Calculated properties

CoMn3Sc2 [Cmcm], (010) face; r2SCAN meta-GGA; work function 3.52 eV